Task: estimate the r²SCAN+rVV10 result for parapierrotite (TlSb5S8).
Answer: electron density of states mass 3.2 m_e, effective density of conduction states at 300 K 1.5e+20 per cm³, distance to the next conduction band 0.00 eV, hole mass 4.3 m_e, hole density of states mass 5.8 m_e and effective density of valence states at 300 K 3.5e+20 per cm³

Q: What does r2SCAN meta-GGA give for BiTaO4 in Cm, #8?
A: The electron density of states mass is 1.6 m_e, the effective density of conduction states at 300 K is 5.1e+19 per cm³, the distance to the next conduction band is 0.00 eV, the hole mass is 2.0 m_e, the hole density of states mass is 3.1 m_e and the effective density of valence states at 300 K is 1.4e+20 per cm³.

Task: estimate the r²SCAN+rVV10 result for Cs2ZnPo2 in Ibam, #72.
Answer: electron density of states mass 0.19 m_e, effective density of conduction states at 300 K 2.1e+18 per cm³, distance to the next conduction band 0.95 eV, hole mass 1.4 m_e, hole density of states mass 4.3 m_e and effective density of valence states at 300 K 2.2e+20 per cm³

Q: What does r²SCAN+rVV10 give for LuH2Br in R-3m?
A: The electron density of states mass is 2.7 m_e, the effective density of conduction states at 300 K is 1.1e+20 per cm³, the distance to the next conduction band is 0.51 eV, the hole mass is 0.26 m_e, the hole density of states mass is 0.56 m_e and the effective density of valence states at 300 K is 1e+19 per cm³.

Task: estimate the r²SCAN+U+rVV10 result for Cs2FeCl4 in I4/mmm, #139.
Answer: electron density of states mass 4.2 m_e, effective density of conduction states at 300 K 2.2e+20 per cm³, distance to the next conduction band of its spin 0.04 eV, hole mass 7.1 m_e, hole density of states mass 7.4 m_e and effective density of valence states at 300 K 5.1e+20 per cm³

Task: estimate the r²SCAN+U result for Fe2Al9Si4O24 in C2/m.
Answer: electron density of states mass 20 m_e, effective density of conduction states at 300 K 2.3e+21 per cm³, distance to the next conduction band of its spin 1.60 eV, hole density of states mass 20 m_e, effective density of valence states at 300 K 2.2e+21 per cm³ and distance to the next valence band of its spin 2.03 eV

Q: What does r2SCAN meta-GGA give for Cs2HAsO4·2H2O in P21/c, #14?
A: The electron density of states mass is 0.49 m_e, the effective density of conduction states at 300 K is 8.7e+18 per cm³, the distance to the next conduction band is 0.57 eV, the hole mass is 40 m_e, the hole density of states mass is 17 m_e and the effective density of valence states at 300 K is 1.7e+21 per cm³.

Task: estimate the r2SCAN meta-GGA result for Mg4ZrN4 in P-1.
Answer: electron density of states mass 0.40 m_e, effective density of conduction states at 300 K 6.2e+18 per cm³, distance to the next conduction band 1.24 eV, hole mass 3.0 m_e, hole density of states mass 4.6 m_e and effective density of valence states at 300 K 2.4e+20 per cm³

Q: What does r²SCAN+rVV10 give for CsNpSiS4 in P-1, #2?
A: The electron density of states mass is 22 m_e, the effective density of conduction states at 300 K is 2.6e+21 per cm³, the distance to the next conduction band of its spin is 0.04 eV, the hole density of states mass is 24 m_e, the effective density of valence states at 300 K is 2.9e+21 per cm³ and the distance to the next valence band of its spin is 0.00 eV.

Task: estimate the r²SCAN+rVV10 result for K2Cr2USe6 in C2/m.
Answer: electron density of states mass 1.4 m_e, effective density of conduction states at 300 K 4.3e+19 per cm³, distance to the next conduction band of its spin 0.44 eV, distance to the conduction bottom of the other spin 1.11 eV, hole mass 5.5 m_e and hole density of states mass 5.5 m_e

Task: estimate the r²SCAN+rVV10 result for Mg5Te4Se in P3m1, #156.
Answer: electron density of states mass 0.37 m_e, effective density of conduction states at 300 K 5.6e+18 per cm³, distance to the next conduction band 0.51 eV, hole mass 1.5 m_e, hole density of states mass 1.8 m_e and effective density of valence states at 300 K 6.2e+19 per cm³

Task: estimate the r²SCAN+rVV10 result for Rb2SrZn2S4 in C2/m, #12.
Answer: electron density of states mass 0.31 m_e, effective density of conduction states at 300 K 4.3e+18 per cm³, distance to the next conduction band 0.49 eV, hole mass 1.2 m_e, hole density of states mass 2.8 m_e and effective density of valence states at 300 K 1.2e+20 per cm³

Q: What does r²SCAN+rVV10 give for C15H12ClF2N3O3 in P-1, #2?
A: The electron density of states mass is 8.3 m_e, the effective density of conduction states at 300 K is 6e+20 per cm³, the distance to the next conduction band is 0.07 eV, the hole mass is 18 m_e, the hole density of states mass is 12 m_e and the effective density of valence states at 300 K is 1.1e+21 per cm³.

Task: estimate the r2SCAN meta-GGA result for CaNb2S4 in Pbcm, #57.
Answer: electron density of states mass 1.4 m_e, effective density of conduction states at 300 K 4e+19 per cm³, distance to the next conduction band 0.00 eV, hole mass 0.60 m_e, hole density of states mass 0.60 m_e and effective density of valence states at 300 K 1.2e+19 per cm³

Q: What does r²SCAN+U give for RbU2O5F in P4/mmm, #123?
A: The electron density of states mass is 3.4 m_e, the effective density of conduction states at 300 K is 1.6e+20 per cm³, the distance to the next conduction band of its spin is 0.00 eV and the distance to the next valence band of its spin is 0.00 eV.

Task: estimate the r2SCAN meta-GGA result for InOF in Pbcm.
Answer: electron density of states mass 0.27 m_e, effective density of conduction states at 300 K 3.5e+18 per cm³, distance to the next conduction band 3.93 eV, hole mass 1.6 m_e, hole density of states mass 5.6 m_e and effective density of valence states at 300 K 3.3e+20 per cm³

Task: estimate the r²SCAN+U result for Sr2CrSnO6 in P4/mmm, #123.
Answer: electron density of states mass 14 m_e, effective density of conduction states at 300 K 1.4e+21 per cm³, distance to the next conduction band of its spin 1.17 eV, hole mass 3.4 m_e, hole density of states mass 5.8 m_e and effective density of valence states at 300 K 3.5e+20 per cm³

Q: What does r²SCAN+rVV10 give for K3Ce2ScSe6 in C2/m?
A: The electron density of states mass is 1.8 m_e, the effective density of conduction states at 300 K is 5.9e+19 per cm³, the distance to the next conduction band of its spin is 0.09 eV, the hole density of states mass is 33 m_e, the effective density of valence states at 300 K is 4.8e+21 per cm³ and the distance to the next valence band of its spin is 1.49 eV.

Task: estimate the r²SCAN+rVV10 result for Cs3Al2As3 in P21/m, #11.
Answer: electron density of states mass 0.51 m_e, effective density of conduction states at 300 K 9.1e+18 per cm³, distance to the next conduction band 0.19 eV, hole mass 1.4 m_e, hole density of states mass 2.6 m_e and effective density of valence states at 300 K 1e+20 per cm³

Q: What does r²SCAN+rVV10 give for C6N2Se2S2Cl2 in P21/c, #14?
A: The electron density of states mass is 3.9 m_e, the effective density of conduction states at 300 K is 1.9e+20 per cm³, the distance to the next conduction band is 0.00 eV, the hole mass is 0.92 m_e, the hole density of states mass is 5.2 m_e and the effective density of valence states at 300 K is 2.9e+20 per cm³.

Q: What does r2SCAN meta-GGA give for RbCeON in R3m?
A: The electron density of states mass is 14 m_e, the effective density of conduction states at 300 K is 1.3e+21 per cm³, the distance to the next conduction band is 0.20 eV, the hole mass is 3.7 m_e, the hole density of states mass is 13 m_e and the effective density of valence states at 300 K is 1.2e+21 per cm³.

Task: estimate the r2SCAN meta-GGA result for Ca3SeS2 in Immm, #71.
Answer: electron density of states mass 1.0 m_e, effective density of conduction states at 300 K 2.6e+19 per cm³, distance to the next conduction band 0.68 eV, hole mass 0.75 m_e, hole density of states mass 0.81 m_e and effective density of valence states at 300 K 1.8e+19 per cm³

Q: What does r²SCAN+U give for FeSc2TiO6 in P1, #1?
A: The electron density of states mass is 9.4 m_e, the effective density of conduction states at 300 K is 7.3e+20 per cm³, the distance to the next conduction band of its spin is 0.01 eV, the hole mass is 18 m_e, the hole density of states mass is 20 m_e and the effective density of valence states at 300 K is 2.3e+21 per cm³.

Q: What does r2SCAN meta-GGA give for Cs2LiCrH6 in P-3m1?
A: The electron density of states mass is 2.6 m_e, the effective density of conduction states at 300 K is 1e+20 per cm³, the distance to the next conduction band of its spin is 0.14 eV, the hole density of states mass is 34 m_e, the effective density of valence states at 300 K is 5e+21 per cm³ and the distance to the next valence band of its spin is 0.00 eV.